Computed values

Crystal  Symmetry  Functional  Result
Sn9Y2Sr  P4/mmm  r²SCAN  E_hull 76 meV atom⁻¹; atomization energy per atom 3.68 eV/atom; density of states at the Fermi level 0.53 per eV per atom; Sommerfeld constant without mass enhancement 14.9 mJ/(mol K²); density 6.91 g/cm³; ΔHf (incl. SOC) -0.394 eV/atom
TiLaAsO  P4/nmm  r²SCAN  E_hull 68 meV atom⁻¹; atomization energy per atom 5.83 eV/atom; density of states at the Fermi level 0.54 per eV per atom; Sommerfeld constant without mass enhancement 5.08 mJ/(mol K²); density 5.88 g/cm³